Task: estimate the anisotropic Eliashberg theory in r²SCAN result for Ca3Sn5 in Cmcm.
Answer: superconducting temperature by anisotropic Eliashberg theory in r2SCAN 0.9 K